Calculated properties

Li₅NCl₂ (space group R3̄m), electron carriers by r2SCAN+SOC => thermoelectric power at 300 K and a carrier density of 1e+18 cm⁻³ -496 μV/K, thermoelectric power at 300 K and a carrier density of 1e+19 cm⁻³ -300 μV/K, thermoelectric power at 300 K and a carrier density of 1e+20 cm⁻³ -128 μV/K, thermoelectric power at 300 K and a carrier density of 1e+21 cm⁻³ -37 μV/K
SrSnSi₃O₉ (space group P6̄c2), positive charge carriers (holes) by HSE06+SOC => thermoelectric power at 300 K and a carrier density of 1e+18 cm⁻³ 706 μV/K, thermoelectric power at 300 K and a carrier density of 1e+19 cm⁻³ 508 μV/K, thermoelectric power at 300 K and a carrier density of 1e+20 cm⁻³ 310 μV/K, thermoelectric power at 300 K and a carrier density of 1e+21 cm⁻³ 116 μV/K